Computed values

hexagonal ytterbium gold antimonide YbAuSb [P63mc, hexagonal]
functional: GGA-PBEsol
volume of the conventional unit cell: 139.0 Å³
number of atoms in the cell: 6
volume per atom: 23.16 Å³

monoclinic V3Ni9Cu3Ga intermetallic [P21/m, monoclinic]
functional: r²SCAN
volume of the unit cell: 356.8 Å³
number of atoms in the cell: 32
volume per atom: 11.15 Å³

TaAl2 [P6/mmm]
functional: GGA-PBE
volume of the unit cell: 49.00 Å³
number of atoms in the cell: 3

cinnabar-type HgSe [P3221]
functional: r2SCAN+rVV10
unit cell volume: 156.7 Å³
number of formula units Z: 3
volume per atom: 26.12 Å³

orthorhombic MgNi2Sn2 intermetallic [Pmmn, orthorhombic]
functional: r²SCAN
unit cell volume (Z = 2): 171.9 Å³

orthorhombic cesium gold uranium selenide CsAuUSe3 [Cmcm, orthorhombic]
functional: r2SCAN+rVV10
volume of the conventional unit cell (24 atoms): 711.1 Å³

rhombohedral yttrium scandium aluminum nitride Y2Sc2AlN5 [R-3m, rhombohedral]
functional: PET-OMat-S (machine-learned potential)
unit-cell volume (hexagonal axes, 30 atoms): 365.0 Å³
volume per atom: 12.17 Å³

trigonal Cs2AgSbI6 (cesium silver antimony iodide) [P-3m1, trigonal]
functional: r2SCAN+rVV10
unit cell volume (10 atoms): 418.1 Å³
volume per atom: 41.81 Å³

trigonal Zr3O5(SeO4) [P-3, trigonal]
functional: r2SCAN+rVV10
cell volume V (26 atoms): 370.5 Å³
volume per atom: 14.25 Å³

B3 titanium mononitride
functional: r²SCAN
unit cell volume: 95.84 Å³
number of formula units Z: 4
volume per atom: 11.98 Å³

orthorhombic InNbO4 (indium niobate) [Cmc21, orthorhombic]
functional: GGA-PBE
unit-cell volume (24 atoms): 325.1 Å³

wurtzite InN [P63mc]
functional: r²SCAN
cell volume V: 62.55 Å³
number of atoms in the cell: 4

cubic ZnPd2In intermetallic [Fm-3m, cubic]
functional: r²SCAN
volume of the conventional unit cell: 253.1 Å³
number of formula units Z: 4

tetragonal NpOSe [P4/nmm, tetragonal]
functional: SevenNet-0 (machine-learned potential)
volume of the conventional unit cell (Z = 2): 106.3 Å³

RbSmO2 [R-3m]
functional: r²SCAN
unit-cell volume (hexagonal axes): 218.0 Å³
number of formula units Z: 3
volume per atom: 18.17 Å³

rock-salt MgSe [Fm-3m]
functional: MACE-MPA-0 (machine-learned potential)
unit cell volume (Z = 4): 166.4 Å³
volume per atom: 20.80 Å³

orthorhombic zinc manganese oxide Zn3MnO4 [Pmmm, orthorhombic]
functional: HISS
unit cell volume: 79.33 Å³
number of formula units Z: 1

rhombohedral potassium neodymium sulfide KNdS2 [R-3m, rhombohedral]
functional: HSEsol
unit-cell volume (hexagonal axes, 12 atoms): 324.7 Å³
volume per atom: 27.06 Å³

NbP [P-6m2]
functional: GGA-PBEsol
unit cell volume: 31.13 Å³
number of formula units Z: 1
volume per atom: 15.56 Å³

Rb3Pm2AcSe6 [C2/m]
functional: r2SCAN+rVV10
volume of the unit cell: 795.1 Å³
number of atoms in the cell: 24
volume per atom: 33.13 Å³

CoBa2I6 [C2/m]
functional: rVV10
volume of the conventional unit cell (18 atoms): 696.4 Å³

tetragonal SnB2Te4 [I422, tetragonal]
functional: PET-OMat-S (machine-learned potential)
volume of the unit cell: 383.3 Å³
number of formula units Z: 2

WGa [Cmce]
functional: r²SCAN
unit-cell volume: 2464 Å³
number of formula units Z: 72

trigonal AuCuSn2 intermetallic [P-3m1, trigonal]
functional: GGA-PBEsol
unit cell volume (Z = 1): 81.04 Å³